Computed values

caesium bromate (CsBrO3) [R3m, rhombohedral] was studied in r2SCAN meta-GGA, where its shear modulus equals 11.5 GPa, its elastic modulus (E) equals 29.0 GPa, its transverse contraction ratio equals 0.25, its ρ_calc equals 4.30 g/cm^3, its modulus of hydrostatic compression equals 19.4 GPa and its Ranganathan–Ostoja-Starzewski anisotropy index equals 0.44.
CuPdRhZr [Pmmm, orthorhombic] was studied in r2SCAN meta-GGA, where its shear modulus equals 82.4 GPa, its elastic modulus (E) equals 215 GPa, its transverse contraction ratio equals 0.31, its ρ_calc equals 10 g/cm^3, its modulus of hydrostatic compression equals 186 GPa and its Ranganathan–Ostoja-Starzewski anisotropy index equals 0.35.
Within r2SCAN meta-GGA, L10 FePd [P4/mmm] is found to have a shear modulus of 73 GPa and an elastic modulus (E) of 193 GPa.
Within r2SCAN meta-GGA, Ir2TiHfCa [I-4m2, tetragonal] is found to have a shear modulus of 31.8 GPa, an elastic modulus (E) of 88.4 GPa, a transverse contraction ratio of 0.39, a ρ_calc of 10.4 g/cm^3, a modulus of hydrostatic compression of 132 GPa and a Ranganathan–Ostoja-Starzewski anisotropy index of 1.4.
InAu4Pd4 [I4/mmm, tetragonal] was studied in r2SCAN meta-GGA, where its shear modulus equals 41.2 GPa, its elastic modulus (E) equals 114 GPa, its transverse contraction ratio equals 0.38, its ρ_calc equals 14.8 g/cm^3, its modulus of hydrostatic compression equals 158 GPa and its Ranganathan–Ostoja-Starzewski anisotropy index equals 0.95.
Within r2SCAN meta-GGA, InY3O [Pm-3m, cubic] is found to have a shear modulus of 50.8 GPa, an elastic modulus (E) of 128 GPa, a transverse contraction ratio of 0.26, a ρ_calc of 6.08 g/cm^3, a modulus of hydrostatic compression of 87.2 GPa and a Ranganathan–Ostoja-Starzewski anisotropy index of 0.00.
Within r2SCAN+rVV10, C6H12CoN8O8 [P-1, triclinic] is found to have a shear modulus of 8.4 GPa, an elastic modulus (E) of 22.2 GPa, a transverse contraction ratio of 0.33, a ρ_calc of 1.84 g/cm^3, a modulus of hydrostatic compression of 15.1 GPa and a Ranganathan–Ostoja-Starzewski anisotropy index of 5.4.
Within r2SCAN meta-GGA, SnHfY [P4/nmm, tetragonal] is found to have a shear modulus of 42 GPa.